Formula, Symmetry, Method, Remark, Result
Mg3CdS4, P-43m, r²SCAN, -, Mg-projected ⟨ω_ph⟩ 259 cm^-1; Cd-projected ⟨ω_ph⟩ 100 cm^-1; S-projected ⟨ω_ph⟩ 241 cm^-1
monoclinic FeRh2Se4, C2/m, r²SCAN, -, centroid of the phonon DOS 161 cm^-1; Debye characteristic temperature from the first moment of the phonon spectrum 308 K; largest phonon band gap 0 cm^-1; phonon zero-point energy E_ZP 29.9 meV per atom; c_v at 298 K 0.286 J g⁻¹ K⁻¹
Li7NbO6, R3, r²SCAN, -, Li-projected ⟨ω_ph⟩ 440 cm^-1; Nb-projected ⟨ω_ph⟩ 245 cm^-1; O-projected ⟨ω_ph⟩ 415 cm^-1
monoclinic N6Sr3UZr2, C2/m, r²SCAN, -, Sr-projected ⟨ω_ph⟩ 152 cm^-1; U-projected ⟨ω_ph⟩ 146 cm^-1; Zr-projected ⟨ω_ph⟩ 181 cm^-1; N-projected ⟨ω_ph⟩ 397 cm^-1
SrBiO2F, P21/m, r²SCAN, -, Sr-projected ⟨ω_ph⟩ 139 cm^-1; Bi-projected ⟨ω_ph⟩ 115 cm^-1; O-projected ⟨ω_ph⟩ 383 cm^-1; F-projected ⟨ω_ph⟩ 204 cm^-1
tetragonal Ge2O4Sn, P4_2/mbc, r²SCAN, -, Sn-projected ⟨ω_ph⟩ 209 cm^-1; Ge-projected ⟨ω_ph⟩ 175 cm^-1; O-projected ⟨ω_ph⟩ 411 cm^-1
tetragonal AgBO4Zn2, I-42m, r²SCAN, -, Ag-projected ⟨ω_ph⟩ 97 cm^-1; Zn-projected ⟨ω_ph⟩ 176 cm^-1; B-projected ⟨ω_ph⟩ 793 cm^-1; O-projected ⟨ω_ph⟩ 495 cm^-1
triclinic MnO6SbZn2, P1, r²SCAN+U, -, Zn-projected ⟨ω_ph⟩ 176 cm^-1; Mn-projected ⟨ω_ph⟩ 272 cm^-1; Sb-projected ⟨ω_ph⟩ 237 cm^-1; O-projected ⟨ω_ph⟩ 448 cm^-1
SrAg2SiS4, I222, r²SCAN, -, Ag-projected ⟨ω_ph⟩ 72 cm^-1; Sr-projected ⟨ω_ph⟩ 87 cm^-1; Si-projected ⟨ω_ph⟩ 388 cm^-1; S-projected ⟨ω_ph⟩ 239 cm^-1
cubic Ba2O6VY, Fm-3m, r²SCAN, -, Ba-projected ⟨ω_ph⟩ 97 cm^-1; Y-projected ⟨ω_ph⟩ 199 cm^-1; V-projected ⟨ω_ph⟩ 295 cm^-1; O-projected ⟨ω_ph⟩ 361 cm^-1
CuCrP2Se6, C2, r²SCAN+rVV10, At 298 K the displacement of Cu is too large for harmonic theory to hold, Cu-projected ⟨ω_ph⟩ 33 cm^-1; Cr-projected ⟨ω_ph⟩ 216 cm^-1; P-projected ⟨ω_ph⟩ 372 cm^-1; Se-projected ⟨ω_ph⟩ 141 cm^-1
orthorhombic Ba4Cd3Gd2S10, Cmc2_1, r²SCAN+rVV10, -, Ba-projected ⟨ω_ph⟩ 89 cm^-1; Gd-projected ⟨ω_ph⟩ 104 cm^-1; Cd-projected ⟨ω_ph⟩ 98 cm^-1; S-projected ⟨ω_ph⟩ 214 cm^-1